* kotulskite (PdTe) (space group P63/mmc): r2SCAN meta-GGA mean linear thermal expansion (100 K) 12.5 ppm/K, mean linear thermal expansion (200 K) 14.5 ppm/K, mean linear thermal expansion (300 K) 15.0 ppm/K, mean linear thermal expansion (400 K) 15.2 ppm/K, mean linear thermal expansion (500 K) 15.3 ppm/K, mean linear thermal expansion (700 K) 15.4 ppm/K
* ScAuGa (space group P-62m): HSE12s density of states within about 0.2 eV of the Fermi level 0.192 states/eV per atom
* La3GeP (space group Pmmn, No. 59): r2SCAN+rVV10 shear modulus 27.5 GPa, Young's modulus 71.6 GPa, Poisson ratio 0.30, density 5.87 g/cm³, hydrostatic bulk modulus 59.8 GPa, universal anisotropy index 0.67
* Na3AlCr2S6 (space group C2/m, No. 12): r2SCAN shifted to the HSE06 gap onset of direct absorption at 1 per μm 2.83 eV, calculated onset above band gap 0.24 eV, onset of direct absorption at 10 per μm 3.07 eV, direct absorption at 589 nm 0.00 per μm, efficiency of an ideal solar cell 0.5 μm thick by direct absorption 5.9 %
* ReB2 on top of 6H-SiC(0001): r2SCAN meta-GGA interface energy 2.06 J/m²
* C4H4BrN2NaO3 (space group C2/c), F on O's site, site 8f at 0.15 0.36 0.86: HSE06 hybrid DFT transition level above valence band (+1/0) 1.94 eV, transition level below conduction band (+1/0) 2.53 eV, transition level above valence band (0/-1) 2.04 eV, transition level below conduction band (0/-1) 2.43 eV
* NaRhZrO4 (space group Imma, No. 74), Nb_Zr defect: r2SCAN with HSE06 band edges transition level above valence band (+1/0) 1.91 eV, transition level below conduction band (+1/0) 1.17 eV, transition level above valence band (0/-1) 2.10 eV, transition level below conduction band (0/-1) 0.98 eV
* Fe3PtSb8 (space group P2/m): r2SCAN meta-GGA largest spin moment within a sphere 2.09 μB
* CdSc2Se4 (space group P-42m, No. 111), on the lattice of CdGa2Se4: r2SCAN+D3(BJ) mean electronic relative permittivity 6.355, long-wavelength refractive index (mean over directions) 2.521, birefringence (extraordinary less ordinary index) 0.007
* AgGa5Se4S4 (space group P-42m, No. 111), holes: HSE06 + SOC highest power factor over relaxation time (300 K) 18 ×10¹⁰ W/(m K² s), highest power factor over relaxation time (600 K) 35 ×10¹⁰ W/(m K² s), highest power factor over relaxation time (900 K) 52 ×10¹⁰ W/(m K² s)
* K3AsS3 (space group P213, No. 198), at 300 K: r2SCAN+rVV10 frequency below which heat is carried (50%) 28 cm-1, frequency below which heat is carried (90%) 117 cm-1
* Rh2CoSn (space group I4/mmm): r2SCAN meta-GGA highest phonon frequency 235 cm-1, mean phonon frequency 158 cm-1, Debye temperature of the mean phonon frequency 302 K, widest phonon gap 0 cm-1, zero point energy 29.3 meV/atom, isochoric specific heat at 298 K 0.247 J/(g K)